DFT results

Ba3In2(PO4)4 (space group P21/c) (at 600 K) was studied in r2SCAN, where its Λ<sub>median</sub> of heat-carrying phonons equals 9.0 nm, its median group velocity v<sub>g</sub> of the heat carriers equals 2.4 km/s and its thermal-conductivity-weighted median phonon lifetime equals 3.6 ps.
Within r2SCAN, cobaltous iodate (space group P2<sub>1</sub>) (at 300 K) is found to have a Λ<sub>median</sub> of heat-carrying phonons of 21 nm, a median group velocity v<sub>g</sub> of the heat carriers of 2.2 km/s and a thermal-conductivity-weighted median phonon lifetime of 8.9 ps.
Within r2SCAN+rVV10, Sr3LaP3 (space group P213) (at 300 K) is found to have a Λ<sub>median</sub> of heat-carrying phonons of 29 nm, a median group velocity v<sub>g</sub> of the heat carriers of 2.2 km/s and a thermal-conductivity-weighted median phonon lifetime of 10 ps.
Within r2SCAN+U, Ba3Fe2PdO9 (space group P-3m1) (at 300 K) is found to have a Λ<sub>median</sub> of heat-carrying phonons of 15 nm, a median group velocity v<sub>g</sub> of the heat carriers of 3.2 km/s and a thermal-conductivity-weighted median phonon lifetime of 4.3 ps.
Li<sub>2</sub>GaAlSe<sub>4</sub> (space group I-4) (at 600 K) was studied in r2SCAN, where its Λ<sub>median</sub> of heat-carrying phonons equals 56 nm, its median group velocity v<sub>g</sub> of the heat carriers equals 2.2 km/s and its thermal-conductivity-weighted median phonon lifetime equals 23 ps.
Within r2SCAN, InSi<sub>23</sub> (space group Pm-3n) (at 600 K) is found to have a Λ<sub>median</sub> of heat-carrying phonons of 47 nm, a median group velocity v<sub>g</sub> of the heat carriers of 3.6 km/s and a thermal-conductivity-weighted median phonon lifetime of 13 ps.
Within r2SCAN+U, SrZnNiF6 (space group P-31c) (at 300 K) is found to have a Λ<sub>median</sub> of heat-carrying phonons of 18 nm, a median group velocity v<sub>g</sub> of the heat carriers of 2.5 km/s and a thermal-conductivity-weighted median phonon lifetime of 6.6 ps.
BaYCuTe<sub>3</sub> (space group Cmcm) (at 300 K) was studied in r2SCAN+rVV10, where its Λ<sub>median</sub> of heat-carrying phonons equals 17 nm, its median group velocity v<sub>g</sub> of the heat carriers equals 1.7 km/s and its thermal-conductivity-weighted median phonon lifetime equals 11 ps.
Ga2AlN3 (space group Imm2) (at 300 K) was studied in r2SCAN, where its Λ<sub>median</sub> of heat-carrying phonons equals 380 nm, its median group velocity v<sub>g</sub> of the heat carriers equals 4.7 km/s and its thermal-conductivity-weighted median phonon lifetime equals 78 ps.
Within r2SCAN+rVV10, Ra2H2Te (space group I4/mmm) (at 300 K) is found to have a Λ<sub>median</sub> of heat-carrying phonons of 19 nm, a median group velocity v<sub>g</sub> of the heat carriers of 1.3 km/s and a thermal-conductivity-weighted median phonon lifetime of 15 ps.
Li<sub>6</sub>ZnO<sub>4</sub> (space group P4<sub>2</sub>/nmc) (at 300 K) was studied in r2SCAN, where its Λ<sub>median</sub> of heat-carrying phonons equals 29 nm, its median group velocity v<sub>g</sub> of the heat carriers equals 4.2 km/s and its thermal-conductivity-weighted median phonon lifetime equals 5.7 ps.
Within r2SCAN, Be5Te3Se2 (space group I-4m2) (at 600 K) is found to have a Λ<sub>median</sub> of heat-carrying phonons of 49 nm, a median group velocity v<sub>g</sub> of the heat carriers of 2.2 km/s and a thermal-conductivity-weighted median phonon lifetime of 22 ps.
spodumene (LiAlSi<sub>2</sub>O<sub>6</sub>) (at 300 K) was studied in r2SCAN, where its Λ<sub>median</sub> of heat-carrying phonons equals 15 nm, its median group velocity v<sub>g</sub> of the heat carriers equals 4.7 km/s and its thermal-conductivity-weighted median phonon lifetime equals 2.7 ps.
mullite-type BiMn<sub>2</sub>O<sub>5</sub> (at 300 K) was studied in r2SCAN+U, where its Λ<sub>median</sub> of heat-carrying phonons equals 43 nm, its median group velocity v<sub>g</sub> of the heat carriers equals 2.6 km/s and its thermal-conductivity-weighted median phonon lifetime equals 18 ps.
Within r2SCAN+U, SrFeP<sub>2</sub>O<sub>7</sub> (space group P2<sub>1</sub>/c) (at 300 K) is found to have a Λ<sub>median</sub> of heat-carrying phonons of 21 nm, a median group velocity v<sub>g</sub> of the heat carriers of 2.8 km/s and a thermal-conductivity-weighted median phonon lifetime of 6.6 ps.
Y<sub>3</sub>ScO<sub>6</sub> (space group Cmc2<sub>1</sub>) (at 300 K) was studied in r2SCAN, where its Λ<sub>median</sub> of heat-carrying phonons equals 39 nm, its median group velocity v<sub>g</sub> of the heat carriers equals 3.5 km/s and its thermal-conductivity-weighted median phonon lifetime equals 8.5 ps.
anhydrous magnesium sulfate (space group Cmcm) (at 300 K) was studied in r2SCAN, where its Λ<sub>median</sub> of heat-carrying phonons equals 19 nm, its median group velocity v<sub>g</sub> of the heat carriers equals 3.7 km/s and its thermal-conductivity-weighted median phonon lifetime equals 5.1 ps.
P<sub>2</sub>Se (space group P2<sub>1</sub>/m) (at 600 K) was studied in r2SCAN+rVV10, where its Λ<sub>median</sub> of heat-carrying phonons equals 17 nm, its median group velocity v<sub>g</sub> of the heat carriers equals 2.5 km/s and its thermal-conductivity-weighted median phonon lifetime equals 5.7 ps.
Within r2SCAN, Ti<sub>6</sub>O (space group P-31c) (at 300 K) is found to have a Λ<sub>median</sub> of heat-carrying phonons of 24 nm, a median group velocity v<sub>g</sub> of the heat carriers of 3.5 km/s and a thermal-conductivity-weighted median phonon lifetime of 7.3 ps.
BaInP (space group Pnma) (at 600 K) was studied in r2SCAN+rVV10, where its Λ<sub>median</sub> of heat-carrying phonons equals 25 nm, its median group velocity v<sub>g</sub> of the heat carriers equals 2.1 km/s and its thermal-conductivity-weighted median phonon lifetime equals 11 ps.
Within r2SCAN, YSc<sub>3</sub>(BO<sub>3</sub>)<sub>4</sub> (space group P-1) (at 300 K) is found to have a Λ<sub>median</sub> of heat-carrying phonons of 24 nm, a median group velocity v<sub>g</sub> of the heat carriers of 3.8 km/s and a thermal-conductivity-weighted median phonon lifetime of 5.8 ps.
SrCaGa<sub>4</sub>O<sub>8</sub> (space group Imm2) (at 300 K) was studied in r2SCAN, where its Λ<sub>median</sub> of heat-carrying phonons equals 5.6 nm, its median group velocity v<sub>g</sub> of the heat carriers equals 2.4 km/s and its thermal-conductivity-weighted median phonon lifetime equals 2.3 ps.
CuIn<sub>5</sub>Se<sub>8</sub> (space group P-42m) (at 600 K) was studied in r2SCAN+rVV10, where its Λ<sub>median</sub> of heat-carrying phonons equals 27 nm, its median group velocity v<sub>g</sub> of the heat carriers equals 1.6 km/s and its thermal-conductivity-weighted median phonon lifetime equals 14 ps.
Within r2SCAN, copper germanium selenide (space group Cc) (at 300 K) is found to have a Λ<sub>median</sub> of heat-carrying phonons of 160 nm, a median group velocity v<sub>g</sub> of the heat carriers of 2.2 km/s and a thermal-conductivity-weighted median phonon lifetime of 52 ps.